Within r²SCAN, a (31-3)-oriented Li5Mg2Ag5 surface (C2/m) is found to have a specific surface energy of 0.75 J m-2.
Within r²SCAN, the (110) surface of SnO(SO4) (C2/c) is found to have a specific surface energy of 0.45 J m-2.